According to DFT (r2SCAN), Li$_4$CdN$_2$ in C2/m (-1.2% equibiaxial strain in (0001)) has a longest distance from Li to its first shell of neighbours of 2.453 Å and a strain normal to the (0001) plane of 0.285 %.